compound & symmetry & method & result \\
\hline
Au8In3 & C2/m & r²SCAN & mean Bader basin volume (Au) 19.6 Å³; mean Bader basin volume (In) 15.6 Å³ \\
La3Ag2In7 & R-3m & r²SCAN & mean Bader basin volume (La) 26.2 Å³; mean Bader basin volume (Ag) 22.7 Å³; mean Bader basin volume (In) 25.9 Å³ \\
Y5BiTe4 & I4/mmm & r2SCAN+rVV10 & mean Bader basin volume (Y) 17.3 Å³; mean Bader basin volume (Bi) 43.1 Å³; mean Bader basin volume (Te) 41.0 Å³ \\
Ce2SbO2 & I4/mmm & r²SCAN & mean Bader basin volume (Ce) 19.1 Å³; mean Bader basin volume (Sb) 40.5 Å³; mean Bader basin volume (O) 12.7 Å³ \\
CsCdScSe3 & P21/m & r2SCAN+rVV10 & mean Bader basin volume (Cs) 37.6 Å³; mean Bader basin volume (Cd) 19.4 Å³; mean Bader basin volume (Sc) 11.2 Å³; mean Bader basin volume (Se) 36.0 Å³ \\
SrMg4Si2 & P42/mnm & r²SCAN & mean Bader basin volume (Sr) 20.5 Å³; mean Bader basin volume (Mg) 9.2 Å³; mean Bader basin volume (Si) 47.6 Å³ \\
Cu3Au6Zn2 & P-1 & r²SCAN & mean Bader basin volume (Cu) 11.6 Å³; mean Bader basin volume (Au) 18.4 Å³; mean Bader basin volume (Zn) 11.3 Å³ \\
WPd12Sn3 & P4/mmm & r²SCAN & mean Bader basin volume (W) 14.2 Å³; mean Bader basin volume (Pd) 15.9 Å³; mean Bader basin volume (Sn) 15.7 Å³ \\
Rh7Ga3 & C2/m & r²SCAN & mean Bader basin volume (Rh) 15.2 Å³; mean Bader basin volume (Ga) 10.5 Å³ \\
cubic KCdF3 & Pm-3m & r²SCAN & mean Bader basin volume (K) 21.4 Å³; mean Bader basin volume (Cd) 13.6 Å³; mean Bader basin volume (F) 16.5 Å³ \\
Mg2Ni3O8 & C2/m & r2SCAN+U & mean Bader basin volume (Mg) 5.0 Å³; mean Bader basin volume (Ni) 6.5 Å³; mean Bader basin volume (O) 12.0 Å³ \\
Sr7Al4Si9 & Fmm2 & r²SCAN & mean Bader basin volume (Sr) 20.6 Å³; mean Bader basin volume (Al) 13.5 Å³; mean Bader basin volume (Si) 34.0 Å³ \\
NdCr4Al8 & I4/mmm & r²SCAN & mean Bader basin volume (Nd) 20.1 Å³; mean Bader basin volume (Cr) 16.6 Å³; mean Bader basin volume (Al) 16.1 Å³ \\
GdYS3 & Pnma & r²SCAN & mean Bader basin volume (Gd) 16.3 Å³; mean Bader basin volume (Y) 14.3 Å³; mean Bader basin volume (S) 26.4 Å³ \\
Cu2MnTi3S8 & R-3m & r²SCAN & mean Bader basin volume (Cu) 13.4 Å³; mean Bader basin volume (Mn) 10.3 Å³; mean Bader basin volume (Ti) 9.0 Å³; mean Bader basin volume (S) 23.3 Å³ \\
SrAgCrSe3 & P21/m & r²SCAN & mean Bader basin volume (Ag) 18.4 Å³; mean Bader basin volume (Sr) 19.1 Å³; mean Bader basin volume (Cr) 11.4 Å³; mean Bader basin volume (Se) 29.1 Å³ \\
Sr2InRuO6 & Fm-3m & r²SCAN & mean Bader basin volume (Sr) 16.7 Å³; mean Bader basin volume (In) 10.4 Å³; mean Bader basin volume (Ru) 9.4 Å³; mean Bader basin volume (O) 13.1 Å³ \\
CsPbDyI6 & P312 & r2SCAN+rVV10 & mean Bader basin volume (Cs) 41.5 Å³; mean Bader basin volume (Pb) 26.9 Å³; mean Bader basin volume (Dy) 17.4 Å³; mean Bader basin volume (I) 55.8 Å³ \\
Sr3MgGe2O8 & C2/c & r²SCAN & mean Bader basin volume (Sr) 16.5 Å³; mean Bader basin volume (Mg) 4.6 Å³; mean Bader basin volume (Ge) 7.6 Å³; mean Bader basin volume (O) 15.0 Å³ \\
La5Ir2Pt & Cmcm & r²SCAN & mean Bader basin volume (La) 31.6 Å³; mean Bader basin volume (Ir) 38.3 Å³; mean Bader basin volume (Pt) 40.7 Å³ \\
KHg2InBr8 & P-1 & r2SCAN+rVV10 & mean Bader basin volume (K) 22.5 Å³; mean Bader basin volume (Hg) 23.9 Å³; mean Bader basin volume (In) 15.2 Å³; mean Bader basin volume (Br) 37.4 Å³ \\
V6Fe7 & R-3m & r²SCAN & mean Bader basin volume (V) 11.4 Å³; mean Bader basin volume (Fe) 13.1 Å³ \\
CaMg6VO8 & P4/mmm & r2SCAN+U & mean Bader basin volume (Ca) 9.6 Å³; mean Bader basin volume (Mg) 4.7 Å³; mean Bader basin volume (V) 9.8 Å³; mean Bader basin volume (O) 14.2 Å³ \\
ordered GeBr1.5Cl0.5 & C2/m & r2SCAN+rVV10 & mean Bader basin volume (Ge) 18.8 Å³; mean Bader basin volume (Br) 36.1 Å³; mean Bader basin volume (Cl) 29.1 Å³ \\